Computed values

Ca2La4Sn2CN (space group I4/mmm, No. 139) by DFT (r2SCAN) => volume of the unit cell 531.8 Å³, number of formula units Z 2
CsBiTe2 (space group R3m, No. 160) by DFT (r2SCAN) => unit cell volume (hexagonal axes, 12 atoms) 498.6 Å³
CuPt-type InGaAs2 by WC => unit cell volume (hexagonal axes) 306.5 Å³, number of atoms in the cell 12, volume per atom 25.54 Å³
SrAs2S4 (space group P1) by optB88-vdW => unit cell volume (7 atoms) 183.6 Å³, volume per atom 26.23 Å³